Computed values

r2SCAN with HSE06 band edges predicts that a sulfur substitutional on nitrogen in Al₁₁O₁₅N [P1] (growth conditions giving the lowest defect formation energy) (remark: further charges may be stable) has a formation energy with Fermi level at valence band top (charge -1) of 9.89 eV.
r2SCAN+rVV10 shifted to the HSE06 gap gives SmYS2I2 [Pmm2] a refractive index at long wavelengths of 2.17, an electronic permittivity of 4.71, a refractive index at 589 nm of 2.28, a birefringence at long wavelengths of 0.093, a birefringence at 589 nm of 0.118 and a Abbe number of 14.
DFT (r2SCAN) predicts that Sc2MnC2 [C2/m] has a log moment slope with log volume of 1.45 and a hydrostatic bulk modulus of 116 GPa.
DFT (r2SCAN) predicts that Sc₅Co₂Au [Fmmm] has a lattice constant a of 9.682 Å, a lattice constant b of 9.696 Å and a lattice constant c of 12.89 Å.
r2SCAN+rVV10 gives C₇H₈ClNO₆ [P-1] an electron effective mass of 2.30 m_e.
DFT (r2SCAN) predicts that Tl2CdF4 [I4/mmm] has a formation energy of -2.12 eV/atom.
DFT (r2SCAN) predicts that apatite-type Ba₂La₃Si₃O₁₂F has a static dielectric constant of 12.8.
DFT (r2SCAN) gives ZnV₄S₈ [F-43m] a formation energy of -1.14 eV/atom.
DFT (r2SCAN) predicts that Ti3IrAl2N [Fd-3m] (remark: metallic, and in good metals electrons carry most of the heat) has a bulk over shear modulus of 1.64, a longitudinal sound speed of 7.08 km/s, a transverse sound speed of 4.10 km/s, a mean sound speed of 4.55 km/s, a Debye temperature of 569 K and a minimum lattice thermal conductivity of 1.5 W/(m K).
r2SCAN+SOC gives stannite copper zinc silicon selenide (remark: The undoped crystal's own electrons and holes change the coefficient by 10 μV/K or more up to 10¹⁸ per cm³ at 900 K, and the second set's often at heavier doping and lower temperature too. Those values hang on the gap, and on giving electrons and holes the same relaxation time. r2SCAN usually makes a gap too narrow. HSE06 gives these bands a gap of 1.50 eV) a undoped conductivity over relaxation time (a, 600 K) of 0.0025 ×10¹⁸ per Ω m s, a undoped conductivity over relaxation time (a, 900 K) of 0.061 ×10¹⁸ per Ω m s, a undoped conductivity over relaxation time (c, 600 K) of 0.0022 ×10¹⁸ per Ω m s and a undoped conductivity over relaxation time (c, 900 K) of 0.053 ×10¹⁸ per Ω m s.
DFT (r2SCAN) gives the (001) surface of LaNiPdSi2 [I-4m2] (ending in La over Si and, on the other side, ending in Si over NiPd) a mean surface energy of 1.49 J/m² and a mean tensile surface stress averaged over directions of 0.8 N/m.
r2SCAN+SOC gives electrons in Ba4Hf3O10 [I4/mmm] a Seebeck coefficient at 900 K (doping 1e+18 per cm³) of -700 μV/K, a Seebeck coefficient at 900 K (doping 1e+19 per cm³) of -502 μV/K, a Seebeck coefficient at 900 K (doping 1e+20 per cm³) of -307 μV/K and a Seebeck coefficient at 900 K (doping 1e+21 per cm³) of -123 μV/K.
DFT (r2SCAN) gives RbY₃F₁₀ [Fm-3m] a r2SCAN gap without the coupling of 7.77 eV.
DFT (r2SCAN) predicts that Y₃Mg₃IrZn₂ [P-62m] has an interband ε2 (0.5 eV) of 50, an interband ε2 (0.75 eV) of 41, an interband ε2 (1 eV) of 42, an interband ε2 (1.25 eV) of 23, an interband ε2 (1.5 eV) of 17 and an interband ε2 (2 eV) of 13.
DFT (PBEsol) predicts that Ba₂GeSe₂S₂ [P2₁/m] has a volume of 28.1 Å³/atom.
r2SCAN+rVV10 gives GaSb(111)A on a BaSe₃(100) substrate a work of separation of 1.20 J/m², a shortest distance across of 2.38 Å and an interface dipole of -0.646 eV.
DFT (r2SCAN) gives the (100) surface of L12 Mn3Ir [Pm-3m] (ending in MnIr over 2 Mn and, on the other side, ending in 2 Mn over MnIr) a mean surface energy of 2.23 J/m² and a mean tensile surface stress averaged over directions of 0.9 N/m.
DFT (PBEsol) predicts that MgPbZn2Se4 [I-42m] (on the lattice of MgCdZn2Se4) has a mean distance to the nearest neighbour of 2.473 Å and a mean distance from the Pb site to its 4 nearest neighbours of 2.831 Å.
PBEsol+DMFT gives antiperovskite Cr₃GaN a largest lasting moment of a d shell in the paramagnet of 0.769 μB, a largest instantaneous moment of a d shell of 2.163 μB and a mass enhancement of the quasiparticles of 1.821.
r2SCAN+rVV10 gives an aluminum substitutional on iron in FeGa₅ [I4/mcm] (1 out of 8) (remark: doubtful: it includes the strain energy of another functional's geometry) a substitution energy of 0.90 eV.
DFT (r2SCAN) gives Sr2CaAg [Pnma] a field gradient Vzz (Sr) of 1.91 ×10²¹ V/m², a field gradient's asymmetry (Sr) of 0.78, a quadrupole coupling size (Sr) of 14.1 MHz, a highest NQR line (Sr) of 2.23 MHz, a field gradient Vzz (Ca) of -1.75 ×10²¹ V/m² and a field gradient's asymmetry (Ca) of 0.25.
r2SCAN+U+rVV10 gives CsTl₂MnBr₅ [I4/mcm] a largest spin moment within a sphere of 4.40 μB.
DFT (r2SCAN) predicts that Ca2Ni2Si [Immm] has a permittivity at 633 nm (ε1) of -2.9 and a permittivity at 633 nm (ε2) of 13.
DFT (r2SCAN) predicts that MgZnSe2 [R3m] has a volume of 24.5 Å³/atom.
DFT (r2SCAN) predicts that InMoN2 [P42/mmc] (remark: the magnetic order is undecided) has a largest atomic moment of 0.14 μB, a magnetisation of 0.04 T, a size of the spin polarisation at Fermi level of 6 % and a lead of parallel spins over the best other order of 4 meV per magnetic atom.
DFT (r2SCAN) gives Hf₂Ta₃As₄ [Cm] a mean distance from the As site to its first shell of neighbours of 2.898 Å.
PET-OMAD-S (machine-learned potential) gives In4Ga3N3As4 [R3m] a formation energy of 0.01 eV/atom.
rSCAN gives Ni₃In₄Sn [P4mm] a computed band gap of 0.00 eV.
hybrid DFT (HSE06) predicts that Cs₃SbO [P-4m2] has a computed least direct gap of 0.91 eV.
SevenNet-l3i5 (machine-learned potential) predicts that RbCa₂BO₃Br₂ [R32] has a lowest optical phonon at the zone centre (negative if imaginary) of 21.29 cm⁻¹.
HSE06+D3 gives ordered CdTe₀.₂S₀.₈ [I-4m2] a formation energy of -0.67 eV/atom.
r2SCAN+SOC predicts that holes in the valence band of Ag₂HgGeSeS₃ [Cm] (remark: The undoped crystal's own electrons and holes change the coefficient by 10 μV/K or more up to 10¹⁹ per cm³ at 600 K and up to 10²⁰ at 900 K, and the second set's often at heavier doping and lower temperature too. Those values, of which some even have their sign reversed, hang on the gap, and on giving electrons and holes the same relaxation time. r2SCAN usually makes a gap too narrow. HSE06 gives these bands a gap of 1.04 eV) has a Seebeck coefficient at 900 K (doping 1e+18 per cm³) of -150 μV/K, a Seebeck coefficient at 900 K (doping 1e+19 per cm³) of 85 μV/K, a Seebeck coefficient at 900 K (doping 1e+20 per cm³) of 353 μV/K and a Seebeck coefficient at 900 K (doping 1e+21 per cm³) of 175 μV/K.